{"formula": "AlPt2La", "sg": "R-3m", "xc": "HSE12s", "unit-cell volume (hexagonal axes, Z = 3) [Å³]": 249.8}
{"formula": "Ce2SbO2", "sg": "I4/mmm", "xc": "SevenNet-0 (machine-learned potential)", "unit cell volume [Å³]": 204.1, "number of formula units Z": 2}